First-principles data

## Hg3FrF9 in No. 191
r²SCAN results
states at Fermi level with spin-orbit coupling: 0.31 per eV per atom

## Al3Hf4 in No. 191
r²SCAN results
states at Fermi level with spin-orbit coupling: 0.33 per eV per atom
cohesive energy with spin-orbit coupling: 5.43 eV/atom

## Au2Pd8As in No. 123
r²SCAN results
states at Fermi level with spin-orbit coupling: 0.67 per eV per atom

## La3SbTe2 in No. 164
r2SCAN+rVV10 results
states at Fermi level with spin-orbit coupling: 0.53 per eV per atom

## SnIn2Mg6 in No. 136
r²SCAN results
states at Fermi level with spin-orbit coupling: 0.43 per eV per atom

## Pd3IrTe8 in C2/m
r2SCAN+rVV10 results
states at Fermi level with spin-orbit coupling: 0.33 per eV per atom

## ScHf4Fe5 in P4/mmm
r²SCAN results
states at Fermi level with spin-orbit coupling: 0.23 per eV per atom
cohesive energy with spin-orbit coupling: 5.20 eV/atom

## ScPuI4 in P2/m
r2SCAN+rVV10 results
states at Fermi level with spin-orbit coupling: 0.52 per eV per atom

## Tl in P63/mmc
r²SCAN results
states at Fermi level with spin-orbit coupling: 0.39 per eV per atom

## Sc6Si2Bi in No. 71
r²SCAN results
states at Fermi level with spin-orbit coupling: 0.67 per eV per atom

## Sn3SeS3 in No. 11
r2SCAN+rVV10 results
states at Fermi level with spin-orbit coupling: 0.02 per eV per atom

## Bi2SeCl in No. 166
r2SCAN+rVV10 results
states at Fermi level with spin-orbit coupling: 0.11 per eV per atom

## IrLa2 in No. 164
r2SCAN+rVV10 results
states at Fermi level with spin-orbit coupling: 0.79 per eV per atom
cohesive energy with spin-orbit coupling: 5.62 eV/atom

## AuCoSr2N in No. 123
r²SCAN results
states at Fermi level with spin-orbit coupling: 0.42 per eV per atom

## Zn2Pt2Ba3 in No. 71
r²SCAN results
states at Fermi level with spin-orbit coupling: 0.55 per eV per atom

## Bi2RhMg2 in No. 141
r2SCAN+rVV10 results
states at Fermi level with spin-orbit coupling: 0.42 per eV per atom

## Bi2Ba3O in No. 63
r2SCAN+rVV10 results
states at Fermi level with spin-orbit coupling: 0.22 per eV per atom

## PtIr2Mg3Gd2La in No. 38
r²SCAN results
states at Fermi level with spin-orbit coupling: 0.54 per eV per atom

## Au6AgPd5 in No. 65
r²SCAN results
states at Fermi level with spin-orbit coupling: 0.37 per eV per atom

## Mn3Pt in P-4m2
r²SCAN results
states at Fermi level with spin-orbit coupling: 0.59 per eV per atom
cohesive energy with spin-orbit coupling: 4.17 eV/atom

## Rb3Pu2ZrSe6 in C2/m
r2SCAN+rVV10 results
states at Fermi level with spin-orbit coupling: 0.46 per eV per atom

## Sn2Ag3GeTe6 in No. 12
r2SCAN+rVV10 results
states at Fermi level with spin-orbit coupling: 0.26 per eV per atom

## Al2RhHf in No. 63
r²SCAN results
states at Fermi level with spin-orbit coupling: 0.45 per eV per atom
cohesive energy with spin-orbit coupling: 5.42 eV/atom

## InTi4C2Sb in No. 187
r²SCAN results
states at Fermi level with spin-orbit coupling: 0.37 per eV per atom